We ran r2SCAN+rVV10 with HSE06 band edges on a F dopant on a S site in kermesite (Sb2OS2) [P-1] (site 2i at 0.49 0.21 0.81) and found that its (+1/-1) defect level above the top of the valence band is 1.73 eV and its (+1/-1) defect level below the bottom of the conduction band is 0.23 eV.